Simulation summary

AgAl with Au substituted for 2 of the 10 Ag atoms and Ga for 2 of the 10 Al atoms / DFT (r2SCAN) (remark: it fails the test of stability) / volume change relative to the constituent elements -1.92 % / formation energy (E_form) -0.0569 eV/atom / formation energy relative to competing phases 0.101 eV/atom
AuAl / DFT (r2SCAN) / volume change relative to the constituent elements 2.63 % / formation energy (E_form) -78.10 kJ/mol / formation energy relative to competing phases -0.76 kJ/mol
PtIn / DFT (r2SCAN) / volume change relative to the constituent elements -9.27 % / formation energy (E_form) -110.2 kJ/mol / formation energy relative to competing phases 4.0 kJ/mol
Co2Al5 alloyed with Fe at 2 of 8 Co positions / DFT (r2SCAN) / volume change relative to the constituent elements -6.28 % / formation energy (E_form) -0.367 eV/atom / formation energy relative to competing phases -0.0079 eV/atom
AuIn2 alloyed with Sn at 1 of 14 In positions / DFT (r2SCAN) / volume change relative to the constituent elements 1.59 % / formation energy (E_form) -0.301 eV/atom / formation energy relative to competing phases 0.00101 eV/atom
PtAl with Pd substituted for 2 of the 12 Pt atoms and Ga for 6 of the 12 Al atoms / DFT (r2SCAN) / volume change relative to the constituent elements -10.6 % / formation energy (E_form) -0.890 eV/atom / formation energy relative to competing phases 0.00053 eV/atom
Cu2Al3 / DFT (r2SCAN) / volume change relative to the constituent elements 2.93 % / formation energy (E_form) -93.10 kJ/mol / formation energy relative to competing phases -0.90 kJ/mol
CuSn alloyed with Ag at 1 of 10 Cu positions / DFT (r2SCAN) / volume change relative to the constituent elements -3.79 % / formation energy (E_form) -0.0344 eV/atom / formation energy relative to competing phases 0.013 eV/atom
AgIn2 with Au on 2 of 8 Ag sites and Al on 5 of 16 In sites / DFT (r2SCAN) (remark: it fails the test of stability) / volume change relative to the constituent elements -1.25 % / formation energy (E_form) -0.0337 eV/atom / formation energy relative to competing phases 0.11 eV/atom
Ni13Ga9 alloyed with Cu at 1 of 13 Ni positions / DFT (r2SCAN) / volume change relative to the constituent elements -14.8 % / formation energy (E_form) -0.364 eV/atom / formation energy relative to competing phases 0.00025 eV/atom
PdAl / DFT (r2SCAN) / volume change relative to the constituent elements -6.68 % / formation energy (E_form) -180.2 kJ/mol / formation energy relative to competing phases -19.4 kJ/mol / elastic modulus 191 GPa / modulus of hydrostatic compression 165 GPa / rigidity modulus 73 GPa
Co2Al5 / DFT (r2SCAN) / volume change relative to the constituent elements -6.42 % / formation energy (E_form) -281.4 kJ/mol / formation energy relative to competing phases -30.8 kJ/mol / elastic modulus 232 GPa / modulus of hydrostatic compression 139 GPa / rigidity modulus 95 GPa
Cu9Al4 alloyed with Ga at 2 of 16 Al positions / DFT (r2SCAN) / volume change relative to the constituent elements -4.60 % / formation energy (E_form) -0.216 eV/atom / formation energy relative to competing phases 0.00011 eV/atom
Pd3Pb alloyed with Sn at 1 of 5 Pb positions / DFT (r2SCAN) / volume change relative to the constituent elements -11.2 % / formation energy (E_form) -0.369 eV/atom / formation energy relative to competing phases 0.00076 eV/atom
CuSn with Ag substituted for 5 of the 10 Cu atoms and Pb for 4 of the 10 Sn atoms / DFT (r2SCAN) (remark: it fails the test of stability) / volume change relative to the constituent elements 0.199 % / formation energy (E_form) 0.0434 eV/atom / formation energy relative to competing phases 0.072 eV/atom
Ag3In with Fe substituted for 2 of the 15 Ag atoms and Sn for 2 of the 5 In atoms / DFT (r2SCAN) (remark: it fails the test of stability) / volume change relative to the constituent elements -5.72 % / formation energy (E_form) 0.0524 eV/atom / formation energy relative to competing phases 0.085 eV/atom
NiSb2 with Pd on 4 of 8 Ni sites / DFT (r2SCAN) / volume change relative to the constituent elements -11.0 % / formation energy (E_form) -0.272 eV/atom / formation energy relative to competing phases 0.00033 eV/atom
Pd2Al alloyed with Sb at 1 of 8 Al positions / DFT (r2SCAN) / volume change relative to the constituent elements -7.57 % / formation energy (E_form) -0.786 eV/atom / formation energy relative to competing phases 0.0047 eV/atom
Cu6Sn5 alloyed with Sb at 2 of 10 Sn positions / DFT (r2SCAN) / volume change relative to the constituent elements -6.83 % / formation energy (E_form) -0.0205 eV/atom / formation energy relative to competing phases 0.018 eV/atom
NiSb3 alloyed with Zn at 1 of 8 Ni positions / DFT (r2SCAN) / volume change relative to the constituent elements -6.47 % / formation energy (E_form) -0.0979 eV/atom / formation energy relative to competing phases 0.034 eV/atom
Ni3Sn2 with Fe substituted for 1 of the 12 Ni atoms and Ga for 3 of the 8 Sn atoms / DFT (r2SCAN) / volume change relative to the constituent elements -12.3 % / formation energy (E_form) -0.244 eV/atom / formation energy relative to competing phases 0.051 eV/atom
Pd2Al alloyed with Pb at 1 of 8 Al positions / DFT (r2SCAN) / volume change relative to the constituent elements -6.76 % / formation energy (E_form) -0.750 eV/atom / formation energy relative to competing phases 0.022 eV/atom
Cu5Zn8 / DFT (r2SCAN) / volume change relative to the constituent elements -3.48 % / formation energy (E_form) -156 kJ/mol / formation energy relative to competing phases -52 kJ/mol
Pt2Ga3 with Au on 2 of 8 Pt sites and Al on 6 of 12 Ga sites / DFT (r2SCAN) (remark: it fails the test of stability) / volume change relative to the constituent elements -2.33 % / formation energy (E_form) -0.716 eV/atom / formation energy relative to competing phases 0.058 eV/atom
Au3Zn / DFT (r2SCAN) / volume change relative to the constituent elements -0.83 % / formation energy (E_form) -58.12 kJ/mol / formation energy relative to competing phases -15.52 kJ/mol / elastic modulus 88.900 GPa / modulus of hydrostatic compression 143.7 GPa / rigidity modulus 31.8 GPa
Au10In3 with Pt substituted for 2 of the 20 Au atoms and Al for 1 of the 6 In atoms / DFT (r2SCAN) / volume change relative to the constituent elements -6.05 % / formation energy (E_form) -0.176 eV/atom / formation energy relative to competing phases 0.045 eV/atom
Ni3In7 with Au substituted for 1 of the 6 Ni atoms and Bi for 6 of the 14 In atoms / DFT (r2SCAN) (remark: it fails the test of stability) / volume change relative to the constituent elements -10.8 % / formation energy (E_form) 0.00965 eV/atom / formation energy relative to competing phases 0.18 eV/atom
PtAl alloyed with In at 1 of 12 Al positions / DFT (r2SCAN) / volume change relative to the constituent elements -7.58 % / formation energy (E_form) -1.05 eV/atom / formation energy relative to competing phases 0.022 eV/atom
Cu3Sn with Zn substituted for 6 of the 30 Cu atoms and In for 5 of the 10 Sn atoms / DFT (r2SCAN) / volume change relative to the constituent elements -8.31 % / formation energy (E_form) -0.00938 eV/atom / formation energy relative to competing phases 0.052 eV/atom
Cu5Sn4 with Co on 2 of 15 Cu sites / DFT (r2SCAN) / volume change relative to the constituent elements -7.68 % / formation energy (E_form) -0.0357 eV/atom / formation energy relative to competing phases 0.010 eV/atom
PtAl / DFT (r2SCAN) / volume change relative to the constituent elements -7.00 % / formation energy (E_form) -214 kJ/mol / formation energy relative to competing phases -15.8 kJ/mol / elastic modulus 219 GPa / modulus of hydrostatic compression 203 GPa / rigidity modulus 83 GPa
PtAl alloyed with Zn at 2 of 12 Al positions / DFT (r2SCAN) / volume change relative to the constituent elements -6.09 % / formation energy (E_form) -1.008 eV/atom / formation energy relative to competing phases 0.022 eV/atom